First-principles data

compound  space group  method  volume of the unit cell [Å³]  number of formula units Z
CoPtPdNi  I-4m2  EAM (force field)  102.9  2